crystal  symmetry  functional  remark  net magnetic moment [μB per formula unit]
PrUP2  P4/mmm  r2SCAN  4f moments left out  2.69
Co5Ni2Ge4  P3m1  mBEEF  another spin order may be lower  6.18
CaLaSi2  Amm2  r2SCAN  -  0.00
V2O2Te  I4_1md, tetragonal  PBEsol  another spin order may be lower  2.82
ScNi9Al2  P4/mmm, tetragonal  r2SCAN  -  2.32
AgAl3As2Se2  P-4m2, tetragonal  r2SCAN  -  0.00
CsKCa6Ge2As2  P2/m, monoclinic  r2SCAN  -  0.00
MnCoPd  P3m1, trigonal  PBEsol  another spin order may be lower  5.06